First-principles data

Q: What does r²SCAN shifted to the HSE06 gap give for Li4AgCl5 (P3m1)?
A: The absorption threshold for vertical transitions at α = 1 μm⁻¹ is 4.17 eV, the calculated absorption edge offset above E_g is 0.51 eV, the absorption threshold for vertical transitions at α = 10 μm⁻¹ is 7.27 eV, the linear absorption coefficient (direct transitions, 589 nm) is 0.00 per μm and the ideal solar cell efficiency for a 0.5 μm thick absorber with direct absorption only is 0.1 %.

Task: estimate the r²SCAN shifted to the HSE06 gap result for CuRb4Ge2O7 (P-1).
Answer: absorption threshold for vertical transitions at α = 1 μm⁻¹ 3.94 eV, calculated absorption edge offset above E_g 0.02 eV, absorption threshold for vertical transitions at α = 10 μm⁻¹ 5.40 eV, linear absorption coefficient (direct transitions, 589 nm) 0.00 per μm and ideal solar cell efficiency for a 0.5 μm thick absorber with direct absorption only 0.0 %

Task: estimate the r²SCAN+rVV10 shifted to the HSE06 gap result for C2H5ClN4 (P2_1/c).
Answer: absorption threshold for vertical transitions at α = 1 μm⁻¹ 5.77 eV, calculated absorption edge offset above E_g 0.01 eV, absorption threshold for vertical transitions at α = 10 μm⁻¹ 5.99 eV, linear absorption coefficient (direct transitions, 589 nm) 0.00 per μm and ideal solar cell efficiency for a 0.5 μm thick absorber with direct absorption only 0.0 %

Q: What does r²SCAN shifted to the HSE06 gap give for ZrLiKO3 (Cmcm)?
A: The absorption threshold for vertical transitions at α = 1 μm⁻¹ is 5.59 eV, the calculated absorption edge offset above E_g is 0.32 eV, the absorption threshold for vertical transitions at α = 10 μm⁻¹ is 6.09 eV, the linear absorption coefficient (direct transitions, 589 nm) is 0.00 per μm and the ideal solar cell efficiency for a 0.5 μm thick absorber with direct absorption only is 0.0 %.

Task: estimate the r²SCAN+rVV10 shifted to the HSE06 gap result for PrO(NO3) (Aem2) (remark: 4f levels left out).
Answer: absorption threshold for vertical transitions at α = 1 μm⁻¹ 5.07 eV, calculated absorption edge offset above E_g 0.39 eV, linear absorption coefficient (direct transitions, 589 nm) 0.00 per μm and ideal solar cell efficiency for a 0.5 μm thick absorber with direct absorption only 0.0 %

Q: What does r²SCAN+rVV10 shifted to the HSE06 gap give for C6H16Br6N4O4Re (P-1)?
A: The absorption threshold for vertical transitions at α = 1 μm⁻¹ is 3.33 eV, the calculated absorption edge offset above E_g is 0.44 eV, the absorption threshold for vertical transitions at α = 10 μm⁻¹ is 3.93 eV, the linear absorption coefficient (direct transitions, 589 nm) is 0.00 per μm and the ideal solar cell efficiency for a 0.5 μm thick absorber with direct absorption only is 1.5 %.

Q: What does r²SCAN+rVV10 shifted to the HSE06 gap give for SnCdSr2Cl8 (P2/m)?
A: The absorption threshold for vertical transitions at α = 1 μm⁻¹ is 4.37 eV, the calculated absorption edge offset above E_g is 0.24 eV, the absorption threshold for vertical transitions at α = 10 μm⁻¹ is 4.57 eV, the linear absorption coefficient (direct transitions, 589 nm) is 0.00 per μm and the ideal solar cell efficiency for a 0.5 μm thick absorber with direct absorption only is 0.0 %.

Task: estimate the r²SCAN shifted to the HSE06 gap result for AgTaO5Se (Pbcm).
Answer: absorption threshold for vertical transitions at α = 1 μm⁻¹ 4.03 eV, calculated absorption edge offset above E_g 0.40 eV, absorption threshold for vertical transitions at α = 10 μm⁻¹ 5.15 eV, linear absorption coefficient (direct transitions, 589 nm) 0.00 per μm and ideal solar cell efficiency for a 0.5 μm thick absorber with direct absorption only 0.2 %

Task: estimate the r²SCAN+rVV10 shifted to the HSE06 gap result for Rb6IBr2Cl3 (C2/m).
Answer: absorption threshold for vertical transitions at α = 1 μm⁻¹ 5.32 eV, calculated absorption edge offset above E_g 0.31 eV, absorption threshold for vertical transitions at α = 10 μm⁻¹ 6.35 eV, linear absorption coefficient (direct transitions, 589 nm) 0.00 per μm and ideal solar cell efficiency for a 0.5 μm thick absorber with direct absorption only 0.0 %

Q: What does r²SCAN shifted to the HSE06 gap give for Bi2ZnTiO6 (P4mm)?
A: The absorption threshold for vertical transitions at α = 1 μm⁻¹ is 3.41 eV, the calculated absorption edge offset above E_g is 0.84 eV, the absorption threshold for vertical transitions at α = 10 μm⁻¹ is 3.66 eV, the linear absorption coefficient (direct transitions, 589 nm) is 0.00 per μm and the ideal solar cell efficiency for a 0.5 μm thick absorber with direct absorption only is 1.2 %.

Q: What does r²SCAN+U+rVV10 shifted to the HSE06 gap give for MnNa2GeBr6 (R3)?
A: The absorption threshold for vertical transitions at α = 1 μm⁻¹ is 3.81 eV, the calculated absorption edge offset above E_g is 0.18 eV, the absorption threshold for vertical transitions at α = 10 μm⁻¹ is 4.02 eV, the linear absorption coefficient (direct transitions, 589 nm) is 0.00 per μm and the ideal solar cell efficiency for a 0.5 μm thick absorber with direct absorption only is 0.3 %.

Q: What does r²SCAN+rVV10 shifted to the HSE06 gap give for C38H24Co2N6O10 (P-1)?
A: The absorption threshold for vertical transitions at α = 1 μm⁻¹ is 3.35 eV, the calculated absorption edge offset above E_g is 0.02 eV, the linear absorption coefficient (direct transitions, 589 nm) is 0.00 per μm and the ideal solar cell efficiency for a 0.5 μm thick absorber with direct absorption only is 2.0 %.

Task: estimate the r²SCAN+U shifted to the HSE06 gap result for Co3(AsO4)2 (P21/c).
Answer: absorption threshold for vertical transitions at α = 1 μm⁻¹ 4.33 eV, calculated absorption edge offset above E_g 0.74 eV, absorption threshold for vertical transitions at α = 10 μm⁻¹ 5.11 eV, linear absorption coefficient (direct transitions, 589 nm) 0.00 per μm and ideal solar cell efficiency for a 0.5 μm thick absorber with direct absorption only 0.0 %

Q: What does r²SCAN+rVV10 shifted to the HSE06 gap give for ZnGa2Cl6 (C2/c)?
A: The absorption threshold for vertical transitions at α = 1 μm⁻¹ is 4.63 eV, the calculated absorption edge offset above E_g is 0.00 eV, the absorption threshold for vertical transitions at α = 10 μm⁻¹ is 4.88 eV, the linear absorption coefficient (direct transitions, 589 nm) is 0.00 per μm and the ideal solar cell efficiency for a 0.5 μm thick absorber with direct absorption only is 0.0 %.

Task: estimate the r²SCAN shifted to the HSE06 gap result for Pb2Cu(PO4)2 (C2/m).
Answer: absorption threshold for vertical transitions at α = 1 μm⁻¹ 4.07 eV, calculated absorption edge offset above E_g 0.05 eV, absorption threshold for vertical transitions at α = 10 μm⁻¹ 4.07 eV, linear absorption coefficient (direct transitions, 589 nm) 0.00 per μm and ideal solar cell efficiency for a 0.5 μm thick absorber with direct absorption only 0.0 %

Task: estimate the r²SCAN+rVV10 shifted to the HSE06 gap result for RbCs2As2Cl9 (P-3m1).
Answer: absorption threshold for vertical transitions at α = 1 μm⁻¹ 3.19 eV, calculated absorption edge offset above E_g 0.03 eV, absorption threshold for vertical transitions at α = 10 μm⁻¹ 3.46 eV, linear absorption coefficient (direct transitions, 589 nm) 0.00 per μm and ideal solar cell efficiency for a 0.5 μm thick absorber with direct absorption only 2.8 %

Task: estimate the r²SCAN+U+rVV10 shifted to the HSE06 gap result for Rb2CrCl4 (Cmce).
Answer: absorption threshold for vertical transitions at α = 1 μm⁻¹ 2.96 eV, calculated absorption edge offset above E_g 0.08 eV, absorption threshold for vertical transitions at α = 10 μm⁻¹ 2.96 eV, linear absorption coefficient (direct transitions, 589 nm) 0.00 per μm and ideal solar cell efficiency for a 0.5 μm thick absorber with direct absorption only 4.9 %

Task: estimate the r²SCAN+rVV10 shifted to the HSE06 gap result for ZrGa3Cl7 (Cm).
Answer: absorption threshold for vertical transitions at α = 1 μm⁻¹ 3.17 eV, calculated absorption edge offset above E_g 0.06 eV, absorption threshold for vertical transitions at α = 10 μm⁻¹ 3.40 eV, linear absorption coefficient (direct transitions, 589 nm) 0.00 per μm and ideal solar cell efficiency for a 0.5 μm thick absorber with direct absorption only 2.9 %

Task: estimate the r²SCAN shifted to the HSE06 gap result for Sn3TiBa4Si12O36 (P312).
Answer: absorption threshold for vertical transitions at α = 1 μm⁻¹ 5.32 eV, calculated absorption edge offset above E_g 0.02 eV, absorption threshold for vertical transitions at α = 10 μm⁻¹ 5.55 eV, linear absorption coefficient (direct transitions, 589 nm) 0.00 per μm and ideal solar cell efficiency for a 0.5 μm thick absorber with direct absorption only 0.0 %

Task: estimate the r²SCAN+rVV10 shifted to the HSE06 gap result for AuK4I3 (Cmmm).
Answer: absorption threshold for vertical transitions at α = 1 μm⁻¹ 3.70 eV, calculated absorption edge offset above E_g 0.01 eV, absorption threshold for vertical transitions at α = 10 μm⁻¹ 3.98 eV, linear absorption coefficient (direct transitions, 589 nm) 0.00 per μm and ideal solar cell efficiency for a 0.5 μm thick absorber with direct absorption only 0.5 %

Task: estimate the r²SCAN+rVV10 shifted to the HSE06 gap result for C11H12O5 (Cc).
Answer: absorption threshold for vertical transitions at α = 1 μm⁻¹ 4.91 eV, calculated absorption edge offset above E_g 0.08 eV, absorption threshold for vertical transitions at α = 10 μm⁻¹ 4.92 eV, linear absorption coefficient (direct transitions, 589 nm) 0.00 per μm and ideal solar cell efficiency for a 0.5 μm thick absorber with direct absorption only 0.0 %

Q: What does r²SCAN+rVV10 shifted to the HSE06 gap give for C16H12CoN2O4 (Cc)?
A: The absorption threshold for vertical transitions at α = 1 μm⁻¹ is 3.02 eV, the calculated absorption edge offset above E_g is 0.06 eV, the absorption threshold for vertical transitions at α = 10 μm⁻¹ is 3.46 eV, the linear absorption coefficient (direct transitions, 589 nm) is 0.00 per μm and the ideal solar cell efficiency for a 0.5 μm thick absorber with direct absorption only is 4.2 %.

Task: estimate the r²SCAN+rVV10 shifted to the HSE06 gap result for Zn3PBr2Cl (Pm).
Answer: absorption threshold for vertical transitions at α = 1 μm⁻¹ 3.33 eV, calculated absorption edge offset above E_g 0.50 eV, absorption threshold for vertical transitions at α = 10 μm⁻¹ 4.32 eV, linear absorption coefficient (direct transitions, 589 nm) 0.00 per μm and ideal solar cell efficiency for a 0.5 μm thick absorber with direct absorption only 3.2 %

Q: What does r²SCAN shifted to the HSE06 gap give for Cs2BaNp2O7 (I4/mmm)?
A: The absorption threshold for vertical transitions at α = 1 μm⁻¹ is 3.15 eV, the calculated absorption edge offset above E_g is 0.03 eV, the absorption threshold for vertical transitions at α = 10 μm⁻¹ is 3.96 eV, the linear absorption coefficient (direct transitions, 589 nm) is 0.00 per μm and the ideal solar cell efficiency for a 0.5 μm thick absorber with direct absorption only is 1.9 %.

Q: What does r²SCAN+rVV10 shifted to the HSE06 gap give for C4H10ClNO3 (P21)?
A: The absorption threshold for vertical transitions at α = 1 μm⁻¹ is 6.94 eV, the calculated absorption edge offset above E_g is 0.13 eV, the absorption threshold for vertical transitions at α = 10 μm⁻¹ is 7.29 eV, the linear absorption coefficient (direct transitions, 589 nm) is 0.00 per μm and the ideal solar cell efficiency for a 0.5 μm thick absorber with direct absorption only is 0.0 %.

Task: estimate the r²SCAN+rVV10 shifted to the HSE06 gap result for BeK2Se2 (Ibam).
Answer: absorption threshold for vertical transitions at α = 1 μm⁻¹ 4.04 eV, calculated absorption edge offset above E_g 0.27 eV, absorption threshold for vertical transitions at α = 10 μm⁻¹ 4.58 eV, linear absorption coefficient (direct transitions, 589 nm) 0.00 per μm and ideal solar cell efficiency for a 0.5 μm thick absorber with direct absorption only 0.0 %

Task: estimate the r²SCAN shifted to the HSE06 gap result for K2AgF3 (Immm).
Answer: absorption threshold for vertical transitions at α = 1 μm⁻¹ 5.06 eV, calculated absorption edge offset above E_g 0.92 eV, absorption threshold for vertical transitions at α = 10 μm⁻¹ 7.07 eV, linear absorption coefficient (direct transitions, 589 nm) 0.00 per μm and ideal solar cell efficiency for a 0.5 μm thick absorber with direct absorption only 0.0 %

Task: estimate the r²SCAN+U shifted to the HSE06 gap result for Sn2NpNiO8 (Cmmm).
Answer: absorption threshold for vertical transitions at α = 1 μm⁻¹ 3.44 eV, calculated absorption edge offset above E_g 0.29 eV, absorption threshold for vertical transitions at α = 10 μm⁻¹ 3.81 eV, linear absorption coefficient (direct transitions, 589 nm) 0.00 per μm and ideal solar cell efficiency for a 0.5 μm thick absorber with direct absorption only 1.4 %

Task: estimate the r²SCAN shifted to the HSE06 gap result for melilite-type Be2Eu2SiO7.
Answer: absorption threshold for vertical transitions at α = 1 μm⁻¹ 3.43 eV, calculated absorption edge offset above E_g 0.11 eV, absorption threshold for vertical transitions at α = 10 μm⁻¹ 3.57 eV, linear absorption coefficient (direct transitions, 589 nm) 0.00 per μm and ideal solar cell efficiency for a 0.5 μm thick absorber with direct absorption only 1.5 %

Task: estimate the r²SCAN+rVV10 shifted to the HSE06 gap result for C13H15F3N2OS (P2_1).
Answer: absorption threshold for vertical transitions at α = 1 μm⁻¹ 4.98 eV, calculated absorption edge offset above E_g 0.03 eV, absorption threshold for vertical transitions at α = 10 μm⁻¹ 5.43 eV, linear absorption coefficient (direct transitions, 589 nm) 0.00 per μm and ideal solar cell efficiency for a 0.5 μm thick absorber with direct absorption only 0.0 %

Q: What does r²SCAN shifted to the HSE06 gap give for WGd2O6 (P2_12_12_1)?
A: The absorption threshold for vertical transitions at α = 1 μm⁻¹ is 4.97 eV, the calculated absorption edge offset above E_g is 0.01 eV, the absorption threshold for vertical transitions at α = 10 μm⁻¹ is 5.21 eV, the linear absorption coefficient (direct transitions, 589 nm) is 0.00 per μm and the ideal solar cell efficiency for a 0.5 μm thick absorber with direct absorption only is 0.0 %.

Q: What does r²SCAN+rVV10 shifted to the HSE06 gap give for LaNa2RbCl6 (R3)?
A: The absorption threshold for vertical transitions at α = 1 μm⁻¹ is 6.74 eV, the calculated absorption edge offset above E_g is 0.06 eV, the absorption threshold for vertical transitions at α = 10 μm⁻¹ is 6.82 eV, the linear absorption coefficient (direct transitions, 589 nm) is 0.00 per μm and the ideal solar cell efficiency for a 0.5 μm thick absorber with direct absorption only is 0.0 %.